InGaZnO4 in R3m
functional: r²SCAN
unit cell volume (hexagonal axes): 244.5 Å³
number of atoms in the cell: 21
volume per atom: 11.64 Å³

CdF2 in No. 136
functional: PBE+U
unit cell volume (6 atoms): 96.82 Å³
volume per atom: 16.14 Å³

ErCuSi in P63/mmc
functional: r²SCAN
unit cell volume: 107.6 Å³
number of atoms in the cell: 6
volume per atom: 17.94 Å³

Mg2Zn3S5 in No. 160
functional: GGA-PBEsol
unit-cell volume (hexagonal axes): 614.8 Å³
number of formula units Z: 3